| Crystal | Space group | Theory | Remark | Result |
|---|---|---|---|---|
| MgCrIr2 | P4/mmm | DFT (r2SCAN) | - | volume of the unit cell (4 atoms) 56.68 Å³ |
| NaTl2AlF6 | Fm-3m | WC | - | volume of the unit cell 573.6 Å³; number of formula units Z 4; volume per atom 14.34 Å³ |
| Y5CuZn4 | P4/mmm | DFT (r2SCAN) | - | volume of the unit cell (Z = 1) 222.7 Å³ |
| trirutile-type Li2TiF6 | - | DFT-PBEsol | - | volume of the unit cell (18 atoms) 192.2 Å³ |
| Ta3W5ReRu | P4mm | DFT-PBE | - | volume of the unit cell 163.5 Å³; number of formula units Z 1 |
| MgZnCl4 | C2/m | CHGNet 0.3.0+D3(BJ) (machine-learned potential) | - | volume of the unit cell (12 atoms) 260.9 Å³ |
| Ba3Te2Se | P-3m1 | r2SCAN+rVV10 | - | volume of the unit cell 244.0 Å³; number of atoms in the cell 6; volume per atom 40.67 Å³ |
| La3MnCo8 | R3m | DFT (r2SCAN) | - | volume of the unit cell (hexagonal axes) 571.3 Å³; number of atoms in the cell 36 |
| K | R-3m | DFT-PBEsol | - | volume of the unit cell (hexagonal axes, 9 atoms) 639.5 Å³ |
| SrMg2PtCd | I4mm | PET-OMat-S (machine-learned potential) | - | volume of the unit cell 250.2 Å³; number of formula units Z 2 |
| SnPb4Si3 | Amm2 | MACE-MPA-0 (machine-learned potential) | - | volume of the unit cell 513.5 Å³; number of atoms in the cell 16; volume per atom 32.09 Å³ |
| rutile VO2 | P42/mnm | DFT (r2SCAN) | doubtful | volume of the unit cell 57.90 Å³; number of formula units Z 2 |
| Hg3STe2 | C2 | DFT (r2SCAN) | - | volume of the unit cell (12 atoms) 370.2 Å³ |
| In2GaAs3 | Imm2 | DFT (r2SCAN) | - | volume of the unit cell 317.6 Å³; number of atoms in the cell 12 |
| LaYO3 | P-3m1 | DFT (r2SCAN) | - | volume of the unit cell (Z = 2) 149.6 Å³; volume per atom 14.96 Å³ |
| TiCo2Al | P4/mmm | DFT-PBE | - | volume of the unit cell (4 atoms) 49.96 Å³; volume per atom 12.49 Å³ |
| ZrMo3Se2Te6 | P3m1 | BEEF-vdW | - | volume of the unit cell (Z = 1) 321.6 Å³ |
| La2Th2GeS5 | Pmn21 | DFT-PBE | - | volume of the unit cell 498.8 Å³; number of formula units Z 2 |
| Rb2Li2ZrS4 | C222 | PET-MAD-S 1.6+D3(BJ) (machine-learned potential) | - | volume of the unit cell (Z = 2) 473.5 Å³ |
| Ca5LaPd6 | Cmmm | DFT (r2SCAN) | - | volume of the unit cell 531.6 Å³; number of formula units Z 2 |
| La2Pd4AgSb3 | P-4m2 | DFT (r2SCAN) | - | volume of the unit cell (Z = 1) 223.4 Å³; volume per atom 22.34 Å³ |
| Mg2ZrCr | P21/m | DFT (r2SCAN) | - | volume of the unit cell (8 atoms) 168.3 Å³ |
| SrIrSiGe2 | Fmm2 | PET-MAD-S 1.6 (machine-learned potential) | - | volume of the unit cell (20 atoms) 390.8 Å³ |
| TlLiMg3O4 | Cm | DFT (LDA) | - | volume of the unit cell 216.1 Å³; number of atoms in the cell 18 |